First-principles data

| compound | theory | remark | result |
|---|---|---|---|
| amorphous SiO₂-GeO₂-Al₂O₃ (26.7 mol% GeO₂ and 11.1 mol% Al₂O₃, balance SiO₂) | r2SCAN+rVV10 | a learned potential made the glass; this method failed its lab check; its conductivities tend to be low | Allen-Feldman thermal conductivity at 100 K 0.401 W m-1 K-1; Allen-Feldman thermal conductivity at 150 K 0.534 W m-1 K-1; Allen-Feldman thermal conductivity at 200 K 0.621 W m-1 K-1; Allen-Feldman thermal conductivity at 250 K 0.681 W m-1 K-1; Allen-Feldman thermal conductivity at 400 K 0.786 W m-1 K-1; Allen-Feldman thermal conductivity at 500 K 0.824 W m-1 K-1 |
| amorphous ZnO-GeO₂-WO₃ (30 mol% GeO₂ and 16 mol% WO₃, balance ZnO) | r2SCAN+rVV10 | a learned potential made the glass; this method failed its lab check; its conductivities tend to be low | Allen-Feldman thermal conductivity at 100 K 0.372 W m-1 K-1; Allen-Feldman thermal conductivity at 150 K 0.471 W m-1 K-1; Allen-Feldman thermal conductivity at 200 K 0.534 W m-1 K-1; Allen-Feldman thermal conductivity at 250 K 0.577 W m-1 K-1; Allen-Feldman thermal conductivity at 400 K 0.647 W m-1 K-1; Allen-Feldman thermal conductivity at 500 K 0.670 W m-1 K-1 |
| amorphous As₁₅Ge₂₅Te₆₀ | r2SCAN+rVV10 | a learned potential made the glass; this method failed its lab check; its conductivities tend to be low | Allen-Feldman thermal conductivity at 100 K 0.123 W m-1 K-1; Allen-Feldman thermal conductivity at 150 K 0.128 W m-1 K-1; Allen-Feldman thermal conductivity at 200 K 0.129 W m-1 K-1; Allen-Feldman thermal conductivity at 250 K 0.130 W m-1 K-1; Allen-Feldman thermal conductivity at 400 K 0.131 W m-1 K-1; Allen-Feldman thermal conductivity at 500 K 0.131 W m-1 K-1 |
| amorphous SiO₂-K₂O-P₂O₅ (16.7 mol% K₂O and 16.7 mol% P₂O₅, balance SiO₂) | r2SCAN+rVV10 | a learned potential made the glass; this method failed its lab check; its conductivities tend to be low | Allen-Feldman thermal conductivity at 600 K 0.644 W m-1 K-1 |
| an amorphous solid of 100.0% C by atoms, at 2.3 g/cm³ | r2SCAN+rVV10 | a learned potential made the glass; this method failed its lab check; its conductivities tend to be low | Allen-Feldman thermal conductivity at 100 K 0.463 W m-1 K-1; Allen-Feldman thermal conductivity at 150 K 0.857 W m-1 K-1; Allen-Feldman thermal conductivity at 200 K 1.26 W m-1 K-1; Allen-Feldman thermal conductivity at 250 K 1.63 W m-1 K-1; Allen-Feldman thermal conductivity at 400 K 2.46 W m-1 K-1; Allen-Feldman thermal conductivity at 500 K 2.80 W m-1 K-1 |
| amorphous ZrO₂-BaO-HfO₂ (33 mol% BaO and 15 mol% HfO₂, balance ZrO₂) | r2SCAN+rVV10 | a learned potential made the glass; this method failed its lab check; its conductivities tend to be low | Allen-Feldman thermal conductivity at 100 K 0.355 W m-1 K-1; Allen-Feldman thermal conductivity at 150 K 0.475 W m-1 K-1; Allen-Feldman thermal conductivity at 200 K 0.561 W m-1 K-1; Allen-Feldman thermal conductivity at 250 K 0.620 W m-1 K-1; Allen-Feldman thermal conductivity at 400 K 0.711 W m-1 K-1; Allen-Feldman thermal conductivity at 500 K 0.738 W m-1 K-1 |
| amorphous SiO₂-GeO₂-CaO (36 mol% GeO₂ and 8 mol% CaO, balance SiO₂) | r2SCAN+rVV10 | a learned potential made the glass; this method failed its lab check; its conductivities tend to be low | Allen-Feldman thermal conductivity at 100 K 0.420 W m-1 K-1; Allen-Feldman thermal conductivity at 150 K 0.546 W m-1 K-1; Allen-Feldman thermal conductivity at 200 K 0.624 W m-1 K-1; Allen-Feldman thermal conductivity at 250 K 0.678 W m-1 K-1; Allen-Feldman thermal conductivity at 400 K 0.773 W m-1 K-1; Allen-Feldman thermal conductivity at 500 K 0.807 W m-1 K-1 |
| amorphous SiO₂-Al₂O₃-HfO₂ (35.2 mol% HfO₂ and 21.2 mol% Al₂O₃, balance SiO₂) | r2SCAN+rVV10 | a learned potential made the glass; this method failed its lab check; its conductivities tend to be low | Allen-Feldman thermal conductivity at 600 K 0.959 W m-1 K-1 |
| amorphous Si34Nb33Ta28Pb5 oxide | r2SCAN+rVV10 | a learned potential made the glass; this method failed its lab check; its conductivities tend to be low | Allen-Feldman thermal conductivity at 600 K 0.747 W m-1 K-1 |
| amorphous SnO₂-ZnO-Al₂O₃ (34.2 mol% ZnO and 3.6 mol% Al₂O₃, balance SnO₂) | r2SCAN+rVV10 | a learned potential made the glass; this method failed its lab check; its conductivities tend to be low | Allen-Feldman thermal conductivity at 100 K 0.446 W m-1 K-1; Allen-Feldman thermal conductivity at 150 K 0.595 W m-1 K-1; Allen-Feldman thermal conductivity at 200 K 0.699 W m-1 K-1; Allen-Feldman thermal conductivity at 250 K 0.772 W m-1 K-1; Allen-Feldman thermal conductivity at 400 K 0.887 W m-1 K-1; Allen-Feldman thermal conductivity at 500 K 0.922 W m-1 K-1 |
| amorphous As₁₇Ge₁₉S₃₃Se₃₁ | r2SCAN+rVV10 | a learned potential made the glass; this method failed its lab check; its conductivities tend to be low | Allen-Feldman thermal conductivity at 600 K 0.155 W m-1 K-1 |
| amorphous As₅Se₁₅Te₈₀ | r2SCAN+rVV10 | a learned potential made the glass; this method failed its lab check; its conductivities tend to be low | Allen-Feldman thermal conductivity at 600 K 0.144 W m-1 K-1 |
| amorphous La₀.₈Ti₀.₂O₁.₆ | r2SCAN+rVV10 | a learned potential made the glass; this method failed its lab check; its conductivities tend to be low | Allen-Feldman thermal conductivity at 600 K 0.832 W m-1 K-1 |
| amorphous Hf94Ti6 oxide | r2SCAN+rVV10 | a learned potential made the glass; this method failed its lab check; its conductivities tend to be low | Allen-Feldman thermal conductivity at 600 K 0.998 W m-1 K-1 |